Calculated properties

According to r2SCAN+D3(BJ), Ba4Te3SeS4 in Cm has a unit cell volume (24 atoms) of 782.0 Å³.